{"compound": "Ba4CaAg (110) surface", "space_group": "P4/mmm, #123", "system": "film 11.6 angstroms in thickness", "method": "r2SCAN+SOC", "workfunction [eV]": 2.29}